formula, space group, method, vibrational entropy (50 K) [J/(mol K)], vibrational entropy (100 K) [J/(mol K)], vibrational entropy (200 K) [J/(mol K)], vibrational entropy (298 K) [J/(mol K)], vibrational entropy (600 K) [J/(mol K)], vibrational entropy (1000 K) [J/(mol K)], observed
Cu3VSe2S2, Cmm2, r2SCAN, 27.2, 81.6, 176.8, 245.6, 377.6, 478.4, -
SrNb2O4, Pbcm, r2SCAN, 5.6, 24.5, 73.5, 121.1, 226.1, 310.8, -
double perovskite Sr2TbRuO6, -, r2SCAN, 18, 66, 160, 234, 390, 513, -
C15 PrNi2, -, r2SCAN, 13.2, 41.4, 84.6, 112.5, 163.8, 201.9, "standard entropy = 136.58 J/(mol K) (298.15 K, heat capacity integration)"
CsMnS3, P-1, r2SCAN+rVV10, 32.5, 73.5, 136.5, 180.5, 263.5, 326.5, -
Sr2Bi2O2Te3, C2/m, r2SCAN+rVV10, 67.5, 159.3, 283.5, 364.5, 515.7, 629.1, -
Sr6Ru3O14, P3, r2SCAN, 58, 179, 402, 577, 936, 1217, -
GaF3, R-3c, r2SCAN, 4.0, 18.8, 53.6, 83.2, 145.2, 194.4, standard entropy = 96 J/(mol K) (298 K)
La2InGe2, P4/mbm, r2SCAN, 34.5, 92.0, 169.0, 217.0, 303.0, 366.5, -
KHo(CO3)2, C2/c, r2SCAN, 19, 64, 143, 202, 332, 444, -
SrPtWO6, P312, r2SCAN, 19.8, 57.6, 129.6, 190.8, 324.0, 432.9, -
rock-salt CaTe, -, r2SCAN+rVV10, 11.0, 31.4, 61.0, 79.8, 114.2, 139.4, "standard entropy = 80.8 J/(mol K) (B1, 298.15 K)"